{"formula": "Cd2Ir2O7", "sg": "Fd-3m", "xc": "r2SCAN", "unit cell volume [Å³]": 1037, "number of atoms in the cell": 88}
{"formula": "Al2AgCo2Ni", "sg": "P-4m2, No. 115", "xc": "PBEsol", "unit cell volume (Z = 2) [Å³]": 179.5}
{"formula": "Zn2CdRb2S4", "sg": "C2/m, No. 12", "xc": "HSE06", "volume of the unit cell [Å³]": 446.8, "number of formula units Z": 2}
{"formula": "rhombohedral lanthanum gallate", "sg": "R-3c, No. 167", "xc": "SevenNet-l3i5 (machine-learned potential)", "unit cell volume (hexagonal axes, 30 atoms) [Å³]": 364.9}